DFT results

Calculations on La2Pd4ZnAl3 (P-4m2) with r²SCAN yield an occupation n_5d per La atom of 2.1, an occupied La 5d band centre relative to E_F of -2.36 eV, an occupation n_4f per La atom of 0.2, an occupied La 4f band centre relative to E_F of -1.92 eV, an occupation n_4d per Pd atom of 9.3 and an occupied Pd 4d band centre relative to E_F of -3.56 eV.